Computed values

r²SCAN run on intermetallic La₂RuZn (#38) finished: volume per atom = 25.8 A^3/atom
PET-MAD-S 1.6 (machine-learned potential) run on SrIn₂PbCl₆ (strontium indium lead chloride) (#146) finished: volume per atom = 33.8 A^3/atom
PET-OMAD-S (machine-learned potential) run on B₅N₃P₂ (#8) finished: volume per atom = 9.9 A^3/atom
r²SCAN run on Y₄Rh₂InGe₄ (yttrium rhodium indium germanide) (#12) finished: volume per atom = 20.5 A^3/atom